LaRu (#221)
functional: r2SCAN+SOC
conventional cell volume: 44.71 Å³
number of formula units Z: 1
volume per atom: 22.35 Å³

GaAlNAs (#156)
functional: DFT (PBE)
unit cell volume (4 atoms): 68.46 Å³

TiCr<sub>2</sub>Sn<sub>6</sub> (#21)
functional: SevenNet-l3i5 (machine-learned potential)
cell volume: 377.6 Å³
number of atoms in the cell: 18
volume per atom: 20.98 Å³

SnSi2 (Imma)
functional: GFN1-xTB (tight binding)
conventional cell volume (Z = 4): 296.1 Å³

ordered Cd<sub>0.5</sub>Zn<sub>0.5</sub>S (#156)
functional: Stillinger-Weber (force field)
cell volume: 177.2 Å³
number of atoms in the cell: 8
volume per atom: 22.14 Å³

MoRuN2 (Pnnm)
functional: MACE-MPA-0 (machine-learned potential)
remark: doubtful: the cells may differ in a second way, such as a distortion that only some of them made, so their differences needn't come from the stated change
volume of the unit cell: 77.46 Å³
number of atoms in the cell: 8

In16BiAs15 (I-43m)
functional: HSEsol
unit-cell volume: 1799 Å³
number of atoms in the cell: 64

NbVW2 (Cmmm)
functional: BEEF-vdW
volume of the unit cell (Z = 2): 127.5 Å³

PtIn<sub>2</sub>GeS<sub>5</sub> (#2)
functional: r2SCAN+rVV10
unit-cell volume: 772.9 Å³
number of formula units Z: 4

ordered BiGa<sub>0.5</sub>Al<sub>0.5</sub>Sb<sub>2</sub> (#121)
functional: DFT (PBEsol)
conventional cell volume: 563.3 Å³
number of atoms in the cell: 16

Ta7Te4Se9 (P1)
functional: r2SCAN+rVV10
unit cell volume (Z = 2): 909.6 Å³

WCo<sub>4</sub>Pt (#216)
functional: r2SCAN meta-GGA
unit cell volume (Z = 4): 292.4 Å³

OsPdAs (F-43m)
functional: HSE06 hybrid DFT
cell volume (Z = 4): 188.2 Å³

Zn3S2Te (P3m1)
functional: DFT-LDA
unit-cell volume (6 atoms): 126.5 Å³

Ni<sub>2</sub>CuTe<sub>6</sub> (#12)
functional: rVV10
volume of the conventional unit cell: 436.8 Å³
number of atoms in the cell: 18

Fe<sub>2</sub>P<sub>2</sub>O<sub>7</sub> (#12)
functional: PET-OMat-S (machine-learned potential)
remark: doubtful: it relaxed to a cell whose proportions differ from the given one's by over 8%
cell volume (Z = 2): 252.8 Å³

La<sub>2</sub>Fe<sub>2</sub>Al<sub>2</sub>C (#12)
functional: r2SCAN+rVV10
unit-cell volume (Z = 2): 262.1 Å³

Na<sub>3</sub>ScF<sub>6</sub> (#225)
functional: r2SCAN meta-GGA
volume of the conventional unit cell: 568.8 Å³
number of atoms in the cell: 40
volume per atom: 14.22 Å³

CaAl<sub>2</sub>P<sub>2</sub> (#166)
functional: HSE06 hybrid DFT
cell volume V (hexagonal axes): 319.8 Å³
number of atoms in the cell: 15

KMoO<sub>2</sub>(AsO<sub>4</sub>) (#2)
functional: r2SCAN+rVV10
conventional cell volume (Z = 2): 251.5 Å³
volume per atom: 13.97 Å³

Pd<sub>5</sub>Au<sub>7</sub> (#12)
functional: r2SCAN meta-GGA
unit cell volume (24 atoms): 394.1 Å³
volume per atom: 16.42 Å³

Ta<sub>2</sub>NbRu<sub>2</sub>Cu (#99)
functional: r2SCAN meta-GGA
volume of the unit cell: 93.45 Å³
number of atoms in the cell: 6

Mg<sub>4</sub>HfTi<sub>3</sub>N<sub>8</sub> (#10)
functional: r2SCAN+rVV10
volume of the conventional unit cell: 161.4 Å³
number of formula units Z: 1

LaRh<sub>6</sub>Ge<sub>4</sub> (#187)
functional: r2SCAN meta-GGA
unit cell volume: 173.1 Å³
number of atoms in the cell: 11